ScRhPtAu in Pmmm; r2SCAN meta-GGA; C_abs/V of a small sphere in water (400–700 nm): 8.6 μm²/μm³; C_abs/V of a small sphere in water (700–1350 nm): 4.8 μm²/μm³
CaPtCd2 in Pnma, No. 62; r2SCAN meta-GGA; C_abs/V of a small sphere in water (400–700 nm): 25 μm²/μm³; C_abs/V of a small sphere in water (700–1350 nm): 4.9 μm²/μm³
LaY2Se3 in Immm; r²SCAN+rVV10; C_abs/V of a small sphere in water (400–700 nm): 47 μm²/μm³; C_abs/V of a small sphere in water (700–1350 nm): 9.2 μm²/μm³
Ba2PtAuIn4 in Amm2, No. 38; r2SCAN meta-GGA; C_abs/V of a small sphere in water (400–700 nm): 19 μm²/μm³; C_abs/V of a small sphere in water (700–1350 nm): 6.6 μm²/μm³
D023 TiAl3; r2SCAN meta-GGA; C_abs/V of a small sphere in water (400–700 nm): 12 μm²/μm³; C_abs/V of a small sphere in water (700–1350 nm): 3.7 μm²/μm³
Ba2AuAt in R-3m, No. 166; r²SCAN+rVV10; C_abs/V of a small sphere in water (400–700 nm): 23 μm²/μm³; C_abs/V of a small sphere in water (700–1350 nm): 20 μm²/μm³
CaPd5In2 in I4/mmm, No. 139; r2SCAN meta-GGA; C_abs/V of a small sphere in water (400–700 nm): 24 μm²/μm³; C_abs/V of a small sphere in water (700–1350 nm): 6.1 μm²/μm³
CaY3In4 in R-3m, No. 166; r2SCAN meta-GGA; C_abs/V of a small sphere in water (400–700 nm): 14 μm²/μm³; C_abs/V of a small sphere in water (700–1350 nm): 4.5 μm²/μm³
BaAu3Ge in P4/nmm; r2SCAN meta-GGA; C_abs/V of a small sphere in water (400–700 nm): 20 μm²/μm³; C_abs/V of a small sphere in water (700–1350 nm): 6.8 μm²/μm³
SrNi2Ir in Pmmn, No. 59; r2SCAN meta-GGA; C_abs/V of a small sphere in water (400–700 nm): 14 μm²/μm³; C_abs/V of a small sphere in water (700–1350 nm): 3.8 μm²/μm³
AcIrAsO in P4/nmm, No. 129; r2SCAN meta-GGA; C_abs/V of a small sphere in water (400–700 nm): 10 μm²/μm³; C_abs/V of a small sphere in water (700–1350 nm): 7.4 μm²/μm³
Sc3Ir2Ga in P4/mmm; r2SCAN meta-GGA; C_abs/V of a small sphere in water (400–700 nm): 18 μm²/μm³; C_abs/V of a small sphere in water (700–1350 nm): 4.4 μm²/μm³
ScTiGa2 in P4/mmm; r2SCAN meta-GGA; C_abs/V of a small sphere in water (400–700 nm): 14 μm²/μm³; C_abs/V of a small sphere in water (700–1350 nm): 5.4 μm²/μm³
Ca2PtGa3 in P63/mmc, No. 194; r2SCAN meta-GGA; C_abs/V of a small sphere in water (400–700 nm): 15 μm²/μm³; C_abs/V of a small sphere in water (700–1350 nm): 4.4 μm²/μm³
HfNbMo in I4mm, No. 107; r2SCAN meta-GGA; C_abs/V of a small sphere in water (400–700 nm): 10 μm²/μm³; C_abs/V of a small sphere in water (700–1350 nm): 5.6 μm²/μm³
SrIrGe2Si in I4mm, No. 107; r2SCAN meta-GGA; C_abs/V of a small sphere in water (400–700 nm): 19 μm²/μm³; C_abs/V of a small sphere in water (700–1350 nm): 4.2 μm²/μm³
RhAu2Zn4 in I4/mmm, No. 139; r2SCAN meta-GGA; C_abs/V of a small sphere in water (400–700 nm): 28 μm²/μm³; C_abs/V of a small sphere in water (700–1350 nm): 2.2 μm²/μm³
La2Ag6Zn3 in P-62m, No. 189; r2SCAN meta-GGA; C_abs/V of a small sphere in water (400–700 nm): 25 μm²/μm³; C_abs/V of a small sphere in water (700–1350 nm): 4.1 μm²/μm³
WPt9Ga2 in P4/mmm; r2SCAN meta-GGA; C_abs/V of a small sphere in water (400–700 nm): 8.2 μm²/μm³; C_abs/V of a small sphere in water (700–1350 nm): 2.7 μm²/μm³
CrFeB2 in Amm2; r2SCAN meta-GGA; C_abs/V of a small sphere in water (400–700 nm): 13 μm²/μm³; C_abs/V of a small sphere in water (700–1350 nm): 4.3 μm²/μm³
Ca4HfNb3N8 in R-3m, No. 166; r2SCAN meta-GGA; C_abs/V of a small sphere in water (400–700 nm): 9.1 μm²/μm³; C_abs/V of a small sphere in water (700–1350 nm): 22 μm²/μm³
Ba2Sc2Bi2S in I4/mmm, No. 139; r²SCAN+rVV10; C_abs/V of a small sphere in water (400–700 nm): 14 μm²/μm³; C_abs/V of a small sphere in water (700–1350 nm): 7.2 μm²/μm³
BaInGe in P3m1, No. 156; r2SCAN meta-GGA; C_abs/V of a small sphere in water (400–700 nm): 13 μm²/μm³; C_abs/V of a small sphere in water (700–1350 nm): 5.4 μm²/μm³
ZnGa3Al in P-1, No. 2; r2SCAN meta-GGA; C_abs/V of a small sphere in water (400–700 nm): 3.6 μm²/μm³; C_abs/V of a small sphere in water (700–1350 nm): 1.5 μm²/μm³